DFT-r2SCAN gives non-crystalline W-Si (40 at.% Si, balance W) (remark: a learned potential made the glass; this method failed its lab check) a total thermal conductivity at room temperature of 4.28 W/m·K, an electronic contribution to the thermal conductivity at room temperature of 3.82 W/m·K and a vibrational thermal conductivity κ_vib (300 K) of 0.46 W/m·K. DFT-r2SCAN predicts that amorphous Mo65Ni35 (remark: a learned potential made the glass; this method failed its lab check) has a total thermal conductivity at room temperature of 7.32 W/m·K, an electronic contribution to the thermal conductivity at room temperature of 6.51 W/m·K and a vibrational thermal conductivity κ_vib (300 K) of 0.81 W/m·K.